According to r2SCAN meta-GGA, YCu2As2O4Te2 [C2/m] has a per-atom electron population of the occupied Te(5p) states of 4.5 and an occupied Te 5p band center relative to the Fermi level of -3.05 eV.